Calculated properties

Task: estimate the r2SCAN+rVV10 result for Mg2Sc2Cu [I4/mmm] (-0.5% uniaxial strain along [100]).
Answer: volume 20 Å³/atom

Task: estimate the r2SCAN meta-GGA result for MoScTi₂ [P4/mmm, #123].
Answer: energy of formation 0.0 eV/atom